When the (311) face of Mg$_{8}$Zn$_{3}$GaSe$_{12}$ (#8) is calculated with r2SCAN, the surface formation energy is 0.5 J/m^2.
We ran PBEsol on the (010) face of PbSn$_{2}$Te$_{3}$ (#71) (9.5 Å film) and found that its surface formation energy is 0.3 J/m^2.
We ran r2SCAN on the (110) surface of LaIr2B2C (I4/mmm) (ending in half a plane of Ir over LaB2C) and found that its surface formation energy is 1.6 J/m^2.
When the (010) face of Mn$_{2}$Fe$_{3}$Pd (#12) (3.5 Å film) is calculated with HSE06 (remark: doubtful: it includes the strain energy of another functional's geometry), the surface formation energy is 0.8 J/m^2.
When the (010) face of Mg$_{2}$Ir$_{3}$Zn$_{3}$ (#38) (17.8 Å film) is calculated with r2SCAN+SOC (remark: doubtful: it includes the strain energy of another functional's geometry), the surface formation energy is 1.6 J/m^2.
When the (01-15) surface of Au7Tl2 (R-3m) is calculated with r2SCAN, the surface formation energy is 0.6 J/m^2.
We ran r2SCAN on the (001) surface of Sr3In2O5F2 (I4/mmm) and found that its surface formation energy is 0.6 J/m^2.
When the (20-21) surface of ZnInON (P3m1) is calculated with r2SCAN, the surface formation energy is 1.4 J/m^2.
When the (010) face of ZrTi$_{2}$Sb (#63) is calculated with PBEsol, the surface formation energy is 1.7 J/m^2.
When the (10$\bar{1}$3) face of Lu$_{3}$Ni$_{7}$B$_{2}$ (#194) (no spin) is calculated with r2SCAN, the surface formation energy is 2.0 J/m^2.
We ran r2SCAN on the (311) face of C15 HfW$_{2}$ (#227) and found that its surface formation energy is 3.2 J/m^2.
We ran r2SCAN on the (01-2) surface of La16TbIr15O48 (P-1) (remark: may be polar) and found that its surface formation energy is 1.6 J/m^2.
We ran r2SCAN on the (10$\bar{1}$0) face of NiTa$_{3}$S$_{6}$ (#182) (terminated by half a layer of Ta$_{2}$S$_{4}$, with NiTa$_{2}$S$_{4}$ beneath) and found that its surface formation energy is 1.4 J/m^2.
We ran r2SCAN on the (11$\bar{2}$0) face of VFe$_{3}$Si$_{2}$ (#164) and found that its surface formation energy is 2.1 J/m^2.
We ran r2SCAN on the (111) face of Ra$_{3}$RuO$_{6}$ (#12) and found that its surface formation energy is 0.5 J/m^2.
We ran r2SCAN+U on the (111) face of Cu$_{5}$O$_{2}$(AsO$_{4}$)$_{2}$ (#2) and found that its surface formation energy is 0.5 J/m^2.
We ran r2SCAN on the (111) face of cubic zinc nitride (terminated by 3 Zn, with 6 Zn, 3 Zn and 6 N beneath) and found that its surface formation energy is 0.9 J/m^2.
When the (100) face of In$_{2}$Ga$_{3}$AsSb$_{4}$ (#44) (4.4 Å film) is calculated with r2SCAN+SOC (remark: doubtful: it includes the strain energy of another functional's geometry), the surface formation energy is 0.4 J/m^2.
When the (010) surface of Ta5Sn (Cmmm) (13.7 Å film) is calculated with MS-B86bl (remark: doubtful: it includes the strain energy of another functional's geometry), the surface formation energy is 3.1 J/m^2.
We ran r2SCAN on the (100) surface of PdAl2 (Fm-3m) (ending in half a plane of Pd over 2 Al) and found that its surface formation energy is 1.6 J/m^2.
We ran r2SCAN on the (01$\bar{1}$) face of Ca$_{16}$Ge$_{15}$O$_{46}$(CO$_{2}$) (#2) and found that its surface formation energy is 0.9 J/m^2.
When the (010) face of NaPr$_{2}$OsO$_{6}$ (#14) (O-terminated, with O and Pr beneath) is calculated with r2SCAN, the surface formation energy is 1.4 J/m^2.
When the (551) face of cubic potassium hexahydridosilicate (#225) is calculated with r2SCAN, the surface formation energy is 0.2 J/m^2.
When the (103) face of T-lanthanum cuprate (#139) (terminated by half a layer of O, with O and La beneath) is calculated with r2SCAN, the surface formation energy is 1.0 J/m^2.